DFT (r2SCAN) run on KSeF6 (R-3m) finished: formation energy from the elements = -2.07 eV/atom